Computed values

Calculations on C14H42CdN4O16 (C2) with r2SCAN+rVV10 yield a distance to the convex hull of 79 meV/atom, an atomization energy per atom of 4.19 eV atom⁻¹ and a D_calc of 1.73 g/cm^3. Calculations on RbNaCu2F6 (Pmmm) with r2SCAN+U yield a distance to the convex hull of 67 meV/atom and a D_calc of 4.45 g/cm^3. Calculations on CsCuSe4 (P212121) with r2SCAN+rVV10 yield a distance to the convex hull of 0.0 meV/atom, an atomization energy per atom of 3.13 eV atom⁻¹ and a D_calc of 4.95 g/cm^3. In the lab, Ag2CO3 (monoclinic, P21/m) shows a density of 6.077 g/cm³ (293 K). Calculations on Ag2CO3 (C2/c) with r2SCAN+rVV10 yield a distance to the convex hull of 27 meV/atom, an atomization energy per atom of 4.61 eV atom⁻¹ and a D_calc of 6.19 g/cm^3. Calculations on RbTi2Cl6 (C2/m) with r2SCAN+U+rVV10 yield a distance to the convex hull of 20 meV/atom and a D_calc of 2.54 g/cm^3. Calculations on Gd3WO6Cl3 (P6_3/m) with DFT-r2SCAN yield a distance to the convex hull of 0.0 meV/atom, an atomization energy per atom of 6.24 eV atom⁻¹, a D_calc of 7.45 g/cm^3 and a ΔEf with SOC of -3.080 eV atom⁻¹. With r2SCAN+rVV10, we obtain for C8H10O2 (P21/c) a distance to the convex hull of 163 meV/atom, an atomization energy per atom of 4.79 eV atom⁻¹ and a D_calc of 1.41 g/cm^3. Calculations on Ba2CuTi2F14 (C2/c) with r2SCAN+U yield a distance to the convex hull of 56 meV/atom and a D_calc of 4.21 g/cm^3. With DFT-r2SCAN, we obtain for LiCuIn2S4 (I-4) a distance to the convex hull of 4 meV/atom, an atomization energy per atom of 3.64 eV atom⁻¹ and a D_calc of 4.06 g/cm^3. Calculations on C18H16N2 (P2_1/c) with r2SCAN+rVV10 yield a distance to the convex hull of 154 meV/atom, an atomization energy per atom of 5.18 eV atom⁻¹ and a D_calc of 1.36 g/cm^3. Calculations on KAlTi2O6 (C2/c) with DFT-r2SCAN yield a distance to the convex hull of 57 meV/atom, an atomization energy per atom of 6.20 eV atom⁻¹ and a D_calc of 2.90 g/cm^3. With DFT-r2SCAN, we obtain for Y2O2(SeO4) (I41/acd) a distance to the convex hull of 0.0 meV/atom, an atomization energy per atom of 5.65 eV atom⁻¹ and a D_calc of 5.16 g/cm^3. Calculations on RbNa2NpCl6 (R3) with r2SCAN+rVV10 yield a distance to the convex hull of 62 meV/atom, an atomization energy per atom of 3.88 eV atom⁻¹, a D_calc of 3.35 g/cm^3 and a ΔEf with SOC of -2.264 eV atom⁻¹. With r2SCAN+rVV10, we obtain for C18H15F4IrNO (P-1) a distance to the convex hull of 295 meV/atom, an atomization energy per atom of 5.06 eV atom⁻¹, a D_calc of 2.27 g/cm^3 and a ΔEf with SOC of -0.246 eV atom⁻¹. Calculations on AgBiCuF6 (C2/c) with r2SCAN+U yield a distance to the convex hull of 95 meV/atom, a D_calc of 5.97 g/cm^3 and a ΔEf with SOC of -1.904 eV atom⁻¹. Calculations on C11H9N3 (P-1) with r2SCAN+rVV10 yield a distance to the convex hull of 281 meV/atom, an atomization energy per atom of 5.14 eV atom⁻¹ and a D_calc of 1.40 g/cm^3. With r2SCAN+rVV10, we obtain for CeBiCl6 (C2/m) a distance to the convex hull of 88 meV/atom, an atomization energy per atom of 3.75 eV atom⁻¹, a D_calc of 3.81 g/cm^3 and a ΔEf with SOC of -1.848 eV atom⁻¹. With r2SCAN+U, we obtain for Ni5(SeO3)4Cl2 (P-1) a distance to the convex hull of 0.0 meV/atom and a D_calc of 4.35 g/cm^3. With DFT-r2SCAN, we obtain for CaPd2F8 (C2/m) a distance to the convex hull of 69 meV/atom, an atomization energy per atom of 3.74 eV atom⁻¹ and a D_calc of 4.29 g/cm^3. Calculations on Cs3Sc2CrTe6 (C2/m) with r2SCAN+rVV10 yield a distance to the convex hull of 21 meV/atom, an atomization energy per atom of 3.70 eV atom⁻¹, a D_calc of 5.25 g/cm^3 and a ΔEf with SOC of -1.230 eV atom⁻¹. Calculations on TiFeCoGa (F-43m) with DFT-r2SCAN yield a distance to the convex hull of 43 meV/atom, an atomization energy per atom of 4.58 eV atom⁻¹ and a D_calc of 8.09 g/cm^3. Calculations on C6H20N2S6 (P2/c) with r2SCAN+rVV10 yield a distance to the convex hull of 81 meV/atom, an atomization energy per atom of 3.72 eV atom⁻¹ and a D_calc of 1.40 g/cm^3. Calculations on C12H16Cl4N2O6Pt (P-1) with r2SCAN+rVV10 yield a distance to the convex hull of 157 meV/atom, an atomization energy per atom of 4.62 eV atom⁻¹, a D_calc of 2.33 g/cm^3 and a ΔEf with SOC of -0.519 eV atom⁻¹. Calculations on CaBiO3 (R3) with DFT-r2SCAN yield a distance to the convex hull of 12 meV/atom, an atomization energy per atom of 4.58 eV atom⁻¹, a D_calc of 6.64 g/cm^3 and a ΔEf with SOC of -1.908 eV atom⁻¹.